Computed values

compound & space group & functional & result \\
\hline
Sc8Te3Se & Amm2 & DFT-PBEsol & cell volume 507.5 Å³; number of formula units Z 2 \\
Rh$_{5}$Hf & Cmmm & DFT-PBEsol & unit cell volume (12 atoms) 174.1 Å³ \\
Ru$_{2}$GeO & P$\bar{6}$m2 & DFT-PBEsol & unit cell volume 97.55 Å³; number of formula units Z 2 \\
Ga$_{5}$Ru$_{4}$Ni & P4/mmm & DFT-r2SCAN & unit cell volume (10 atoms) 132.0 Å³ \\